DFT results

r²SCAN predicts that tetragonal Ca$_4$GeSe$_5$ in I4 has a unit cell volume of 516.9 Å³ and a number of atoms in the cell of 20. r²SCAN+rVV10 gives monoclinic Cr$_2$TiSe$_6$ in C2/m a unit cell volume (18 atoms) of 385.7 Å³. PBEsol gives monoclinic Zn$_3$Pb$_2$SiP$_6$ in C2 a unit cell volume of 521.6 Å³ and a number of formula units Z of 2. r²SCAN predicts that AgCu2Al3 in P2/m has a unit cell volume (6 atoms) of 85.58 Å³ and a volume per atom of 14.26 Å³. AM05 predicts that trigonal Pd$_2$NiTe$_6$ in P$\bar{3}$1m has a unit cell volume of 213.3 Å³ and a number of atoms in the cell of 9. HSE06 predicts that rhombohedral LiPmTe$_2$ in R$\bar{3}$m has a unit cell volume (hexagonal axes) of 358.7 Å³ and a number of atoms in the cell of 12. r²SCAN predicts that monoclinic Sr$_2$LuBiO$_6$ in C2/m has a unit cell volume (20 atoms) of 293.4 Å³. GFN1-xTB (tight binding) gives monoclinic Sn$_2$Ge$_7$Si in Cm a unit cell volume of 508.5 Å³ and a number of formula units Z of 2. r²SCAN+rVV10 predicts that Hg4Cd30Te in P3 has a unit cell volume of 791.0 Å³ and a number of atoms in the cell of 35. PBE predicts that rock salt SnSb has a unit cell volume of 237.1 Å³ and a number of formula units Z of 4. r²SCAN predicts that hexagonal TiP in P$\bar{6}$m2 has a unit cell volume (2 atoms) of 31.67 Å³ and a volume per atom of 15.83 Å³. PBEsol predicts that La2FeAlSe6 in Fm-3m has a unit cell volume (Z = 4) of 890.5 Å³. r²SCAN+rVV10 predicts that monoclinic TlTbP$_2$Se$_6$ in P2$_1$ has a unit cell volume of 518.0 Å³, a number of formula units Z of 2 and a volume per atom of 25.90 Å³. SG4 gives hexagonal NiSn$_8$ in P$\bar{6}$2m a unit cell volume (9 atoms) of 219.1 Å³ and a volume per atom of 24.35 Å³. r²SCAN+rVV10 gives altaite (PbTe) a unit cell volume of 273.4 Å³ and a number of formula units Z of 4. MACE-MPA-0 (machine-learned potential) gives rhombohedral MgIn$_2$TiO$_6$ in R3 a unit cell volume (hexagonal axes) of 353.4 Å³ and a number of atoms in the cell of 30.